Computed values

Task: estimate the rev-vdW-DF2 result for Zn3Bi2S2Cl8 (C2/m, monoclinic).
Answer: volume of the conventional unit cell (30 atoms) 719.0 Å³

Task: estimate the PBEsol result for WMoSi4 (P2, monoclinic).
Answer: unit cell volume 238.5 Å³ and number of atoms in the cell 18

Q: What does r2SCAN give for La3Cu3Au2 (Cmcm)?
A: The volume of the unit cell (Z = 4) is 746.9 Å³.

Q: What does r2SCAN+rVV10 give for HgCdO2 (Pnnm, orthorhombic)?
A: The cell volume V is 117.5 Å³, the number of atoms in the cell is 8 and the volume per atom is 14.69 Å³.

Task: estimate the PET-OMat-S (machine-learned potential) result for LaCe3Ni4Bi4 (P-43m, cubic).
Answer: unit-cell volume (Z = 1) 292.2 Å³ and volume per atom 24.35 Å³

Q: What does SevenNet-l3i5 (machine-learned potential) give for Rh4Co (C2/m, monoclinic)?
A: The unit-cell volume (10 atoms) is 135.8 Å³ and the volume per atom is 13.58 Å³.

Q: What does PBE+D3 give for Li2H2SeO5 (P2_1, monoclinic)?
A: The unit cell volume (Z = 2) is 222.2 Å³ and the volume per atom is 11.11 Å³.

Q: What does WC give for NbRu5 (P-62m)?
A: The volume of the unit cell (6 atoms) is 84.31 Å³ and the volume per atom is 14.05 Å³.

Task: estimate the PBEsol result for 2H delafossite YCuO2.
Answer: cell volume 120.5 Å³, number of formula units Z 2 and volume per atom 15.07 Å³

Task: estimate the r2SCAN+D4 result for NH4PI4 (P-1).
Answer: unit cell volume 529.8 Å³ and number of formula units Z 2

Task: estimate the PET-OMat-S (machine-learned potential) result for LaTi2Si4 (I4/mmm, tetragonal).
Answer: conventional cell volume (14 atoms) 239.0 Å³

Q: What does PET-OMAD-S (machine-learned potential) give for Ti2TaGe6 (C222)?
A: The cell volume V is 280.5 Å³, the number of formula units Z is 2 and the volume per atom is 15.58 Å³.

Q: What does PBE give for TiBeSi (P63/mmc)?
A: The conventional cell volume is 76.20 Å³ and the number of atoms in the cell is 6.

Task: estimate the PBEsol result for RuAs (P6_3mc, hexagonal).
Answer: volume of the conventional unit cell (4 atoms) 79.72 Å³ and volume per atom 19.93 Å³

Task: estimate the PBEsol result for Nb6Fe7 (R-3m, rhombohedral).
Answer: volume of the conventional unit cell (hexagonal axes, Z = 3) 526.1 Å³

Q: What does SCAN give for TiP-type ZrAs?
A: The volume of the unit cell (8 atoms) is 162.5 Å³ and the volume per atom is 20.31 Å³.